Calculated properties

Q: What does r²SCAN give for a dilute O solute in Y2HfN3 (R-3m)?
A: The heat of solution of O on N's site is -7.24 eV, the heat of solution of O on N's site at saturation is -0.65 eV and the change of volume by one atom of O on N's site is -2.2 Å³.

Task: estimate the r²SCAN result for O as a dilute alloying solute in titanium tungsten nitride (Ti<sub>2</sub>W<sub>3</sub>N<sub>5</sub>) (#5).
Answer: heat of solution of O on N's site -1.27 eV, heat of solution of O on N's site at saturation 2.25 eV and change of volume by one atom of O on N's site 0.8 Å³